First-principles data

TaBS (P6_3/mmc, hexagonal) by r²SCAN+rVV10 => total magnetic moment 0.00 μB/formula unit
EuPd3O4 (Pm-3n, cubic) by DFT-r2SCAN (remark: the magnetic order is undecided) => net moment 6.5 μB per formula unit
Ti3Te7 (C2/m, monoclinic) by r²SCAN+rVV10 => net magnetic moment 0.00 μB per formula unit
Mn2Rh3Si (Cmmm, orthorhombic) by DFT-r2SCAN => magnetic moment per formula unit 9.25 μB
Bi2In4S9 (P-3c1, trigonal) by DFT-HSE06 => magnetic moment per formula unit 0.00 μB
ZrMo2N4 (Cmc2_1, orthorhombic) by DFT-r2SCAN => magnetic moment per formula unit 0.00 μB
IrBeB3 (Pmn2_1, orthorhombic) by DFT-r2SCAN => magnetic moment per formula unit 0.00 μB
WV2C3 (Amm2, orthorhombic) by DFT (LDA) => magnetic moment 0.00 μB/formula unit
Cu2NiAs2O7 (C2/c) by DFT-r2SCAN => net magnetic moment per formula unit 0.00 μB
Bi2RuCoO6 (P4/mmm, tetragonal) by DFT-r2SCAN (remark: another spin order may be lower) => net moment 4.46 μB per formula unit
K2S (Amm2, orthorhombic) by r²SCAN+rVV10 => net magnetic moment 0.00 μB per formula unit
SrCu3 (P-62m) by DFT-r2SCAN => magnetic moment per formula unit 0.00 μB